Compound; Space group; Functional; Density of states within about 0.4 eV of the Fermi level [states/eV per atom]; Energy of mixing from RaIrPtO6 and RaIrPtSe6 in the P312 structure [meV/atom]
IrO4PtRaSe2; C2, #5; r²SCAN; 0.685; 127.6